formula, space group, case, theory, me* [m_0]
BaSrLaNbO6, P222, -, r²SCAN, 0.99
MgCd6S7, R3m, -0.75% (0001) biaxial strain, PBEsol, 0.14
3R-tungsten diselenide, -, -, r2SCAN+rVV10, 0.56
RbNiInBr6, P312, -, r2SCAN+U+rVV10, 19.00
TlCeS2, R-3m, -, r2SCAN+rVV10, 5.20
Ra2AgF6, Cmce, -, r²SCAN, 5.00
Cs2RuTe3O12, R-3m, -, r²SCAN, 4.40
C16H4F10N4, P-1, under 1 GPa, HSE06+D3(BJ), 2.58
Ba3Al2(HPO3)6, R-3, -, r²SCAN, 1.50
MgNb2Rh3Bi3, Cc, -, r²SCAN, 0.76
Na4Ge2S5, P-1, -, r²SCAN, 0.83
BaCdGeSe4, Ama2, -, r2SCAN+rVV10, 0.48